DFT results

## monoclinic BaHBrCl (space group Pm, monoclinic)
DFT-PBEsol results
lowest optical phonon at the zone centre (negative if imaginary): 45.37 cm⁻¹
mean electronic relative permittivity: 3.325
long-wavelength refractive index (mean over directions): 1.823

## In2Al4P3As3 (space group P3m1), on the lattice of Ga2Al4P3As3
r2SCAN+D4 results
lowest optical phonon at the zone centre (negative if imaginary): 35.06 cm⁻¹
mean electronic relative permittivity: 8.198
long-wavelength refractive index (mean over directions): 2.863
birefringence (extraordinary less ordinary index): 0.101

## stannite Cu2CdSiTe4 (space group I-42m), -3% uniaxial strain along [100]
DFT (r2SCAN) results
lowest optical phonon at the zone centre (negative if imaginary): 43.55 cm⁻¹

## rhombohedral Na2TaBiO6 (space group R3, rhombohedral)
DFT (r2SCAN) results
lowest optical phonon at the zone centre (negative if imaginary): 61.10 cm⁻¹
mean electronic relative permittivity: 5.096
long-wavelength refractive index (mean over directions): 2.257
birefringence (extraordinary less ordinary index): 0.027

## monoclinic La2HfZrO7 (space group Cm, monoclinic), P = 10 GPa
DFT-PBEsol results
lowest optical phonon at the zone centre (negative if imaginary): 103.1 cm⁻¹
mean electronic relative permittivity: 5.322
long-wavelength refractive index (mean over directions): 2.307

## hexagonal HfNi6Ge6 (space group P6/mmm, hexagonal)
DFT-PBEsol results
lowest optical phonon at the zone centre (negative if imaginary): -55.95 cm⁻¹

## tetragonal Li2Mg2SbP (space group P4mm, tetragonal)
PET-OMat-S (machine-learned potential) results
lowest optical phonon at the zone centre (negative if imaginary): -123.1 cm⁻¹

## hexagonal silicon dioxide (space group P6322, hexagonal)
rev-vdW-DF2 results
lowest optical phonon at the zone centre (negative if imaginary): 96.74 cm⁻¹

## tetragonal Zn8Al (space group I4/mmm, tetragonal)
SevenNet-l3i5 (machine-learned potential) results
lowest optical phonon at the zone centre (negative if imaginary): 67.10 cm⁻¹

## rhombohedral In4N3Sb (space group R3m, rhombohedral)
DFT (r2SCAN) results
lowest optical phonon at the zone centre (negative if imaginary): 25.69 cm⁻¹

## orthorhombic Nb2PtAl3 (space group Cmmm, orthorhombic)
hybrid DFT (HSE06) results
lowest optical phonon at the zone centre (negative if imaginary): 65.13 cm⁻¹

## hexagonal In2GaAlO6 (space group P-6m2, hexagonal), P = 10 GPa
DFT (r2SCAN) results
lowest optical phonon at the zone centre (negative if imaginary): 93.96 cm⁻¹
lattice thermal conductivity along the c axis at 300 K: 30.70 W/(m K)